Calculated properties

When orthorhombic ordered In<sub>0.5</sub>Ga<sub>1.5</sub>Sn (Cmcm, #63) is calculated with DFT-r2SCAN, the atomic volume is 23.8 Å³ per atom. When Fm-3m Pt(110) on I4/mmm Sm2O2Te(103) is calculated with r2SCAN+rVV10 (remark: this method failed a lab check: work of separation), the work of separation per unit area is 2.16 J/m².